Simulation summary

formula; space group; case; method; wavenumber below which modes carry 50% of the heat in a polycrystal with 100 nm grains [1/cm]; wavenumber below which modes carry 90% of the heat in a polycrystal with 100 nm grains [1/cm]
zinc monosulfide; P6_3mc; at a temperature of 600 K; DFT-r2SCAN; 68; 138